With r2SCAN+U, we obtain for Lu3CrO6 [R-3] (remark: the magnetic order is undecided) a magnetic moment of 3.0 μB per formula unit.
With optB88-vdW, we obtain for ilmenite-type MnGeO3 [R-3] a magnetic moment of 0.00 μB/formula unit.
With DFT (r2SCAN), we obtain for scheelite LuNbO4 a magnetic moment of 0.00 μB per formula unit.
With DFT (r2SCAN), we obtain for Li3MoO4 [P-1] a magnetic moment per formula unit of 0.00 μB.
With PBEsol+SOC, we obtain for Sc2CrN3 [C2/m] a magnetic moment of 0.00 μB per formula unit.
With DFT (r2SCAN), we obtain for LiBa3Ni2N3 [Cccm] (remark: the magnetic order is undecided) a M_tot of 1.86 μB per formula unit.
With r2SCAN+U, we obtain for KMnSi2O6 [C2/c] a total magnetic moment of 4.0 μB/formula unit.
Calculations on ThNiSi2 [Cmcm] with DFT (r2SCAN) yield a M_tot per f.u. of 0.00 μ_B.
Calculations on BaGaN [C2/m] with r2SCAN+rVV10 yield a magnetic moment of 0.00 μB per formula unit.
With DFT (r2SCAN), we obtain for CaY2Be2P4ON10 [Cmm2] a magnetic moment of 0.00 μB per formula unit.
With DFT (r2SCAN), we obtain for L10 FeNi [P4/mmm] a total spin moment of 3.49 μB per formula unit.
With hybrid DFT (HSE06), we obtain for Cu4ScRh3(SO4)8 [C2/m] a total magnetic moment of 0.00 μB per formula unit.
Calculations on perovskite TiFeO3 [Pnma] with revPBE (remark: not the ground state) yield a net moment per formula unit of 4.0 μB.
Calculations on GdIrZn3Ga [Cmcm] with r2SCAN+rVV10 (remark: the magnetic order is undecided) yield a M_tot of 0.00 μB per formula unit.
With hybrid DFT (HSE06), we obtain for VAu3 [I4/mmm] (remark: not the ground state) a total spin moment of 2.71 μB/formula unit.
With DFT (r2SCAN), we obtain for Co4HfZrNi4 [Cmmm] (remark: another spin order may be lower) a net moment of 7.24 μB/formula unit.